Calculated properties

When YSr₂F₇ (Cm) is calculated with r²SCAN, the formation energy with respect to competing phases is -5 meV/atom.

We ran the study of a defect (r2SCAN, against HSE06's band edges) on Ag at an interstitial site (Agᵢ) in Sn₄TiO₁₀ (P1̄) and found that its energy of formation of the defect with the Fermi energy at the gap centre, in the growth limit that favours it is 3.30 eV and its mid-gap formation enthalpy ΔH_f of the Ag interstitial (Δμ_Ag = 0 relative to the element) is 3.30 eV.

We ran GGA-PBEsol on NiPtSr (Imma) and found that its bulk modulus B_0 is 113 GPa.

We ran HSE on Ge substituting for C in rhombohedral graphite (C) (R-3m) (1 in 64) and found that its calculated gap between the highest occupied and lowest unoccupied levels is 0.029 eV.

When Ga₃RuMg₂ (R3̄m) (biaxially strained by -3% in the (0001) plane, cell otherwise fixed) is calculated with r²SCAN, the wavenumber of the lowest-lying optical phonon at the Brillouin zone centre (negative if imaginary) is 57.87 cm^-1.

When HfCr₃Cu₂S₈ (Pmna) (absolute temperature 600 K) is calculated with r²SCAN (remark: metallic, and in good metals electrons carry most of the heat; the lattice part leaves out scattering by electrons, so may be too high), the κ_L is 3.7 W/(m·K), the lattice contribution to thermal conductivity in the isotopically pure limit is 3.7 W/(m·K), the lattice thermal conductivity at a crystallite size of 100 nm is 1.9 W/(m·K), the lattice component of thermal diffusivity is 1.6 mm²/s, the C_V/V is 2.26 MJ/(m³ K) and the heat-capacity-weighted relative anharmonic linewidth (% of phonon frequency) is 2.9.

We ran a fit to the RPA's screening (on r2SCAN's bands) on Cd₂HgF₆ (P3₁12) and found that its screening wavenumber is 1.44 Å⁻¹.

When ZnMg₃Se₄ (P4̄3m) is calculated with PET-OMat-S (machine-learned potential), the average κ_L at 300 K is 12.71 W/(m·K) and the direction-averaged lattice contribution to the thermal conductivity at 300 K with every element isotopically pure is 13.47 W/(m·K).

When MgIrO4 (Pnc2) is calculated with r²SCAN, the average Mg Bader charge is 1.77 e, the average Ir Bader charge is 2.26 e and the average O Bader charge is -1.01 e.

We ran r2SCAN+rVV10 on ZnS(110) (F4̄3m)/RbLaO₂(101̄4) (R3̄m) and found that its interfacial work of separation is 0.672 J/m², its minimum atom–atom distance between film and substrate is 1.91 Å and its dipole potential step across the interface is 2.15 eV.

When the (201) surface of BaTa2O6 (Pmma) (ending in half a plane of O over TaO, from the bulk band edges) is calculated with HSE, the surface ionization potential (IP) is 7.45 eV.

When CaBePu2N4 (Cmcm) is calculated with HSE, the calculated smallest direct band-gap energy E_g,dir is 0.71 eV.